When BiSbAs in P3m1 is calculated with r²SCAN+rVV10, the density is 7.76 g cm⁻³, the cohesive energy E_c is 2.82 eV atom⁻¹ and the DOS(E_F) is 0.061 per eV per atom.
We ran r2SCAN on AuRhLa2 in Amm2 and found that its density is 9.32 g cm⁻³, its cohesive energy E_c is 5.02 eV atom⁻¹ and its DOS(E_F) is 0.60 per eV per atom.
When ScCsI3 in P6_3/mmc is calculated with r²SCAN+rVV10, the density is 4.72 g cm⁻³, the E_compound − E_competing phases is -9 meV per atom and the DOS(E_F) is 0.41 per eV per atom.
When Sc3ZnN in Pm-3m is calculated with r2SCAN, the density is 4.21 g cm⁻³, the cohesive energy E_c is 4.77 eV atom⁻¹ and the DOS(E_F) is 0.23 per eV per atom.
When CuSr2LiH6 in Pm-3m is calculated with r²SCAN+rVV10, the density is 3.93 g cm⁻³, the E_compound − E_competing phases is 21 meV per atom and the cohesive energy E_c is 2.87 eV atom⁻¹.
When GaFe3As in P-6m2 is calculated with r2SCAN, the density is 7.42 g cm⁻³, the E_compound − E_competing phases is 119 meV per atom, the cohesive energy E_c is 4.01 eV atom⁻¹ and the DOS(E_F) is 0.50 per eV per atom.
We ran HSE06 on Nb4Tl4O13 in R3m and found that its density is 7.74 g cm⁻³.
When RhCaF7 in P2_1 is calculated with r2SCAN, the density is 3.49 g cm⁻³, the E_compound − E_competing phases is 7 meV per atom and the cohesive energy E_c is 3.96 eV atom⁻¹.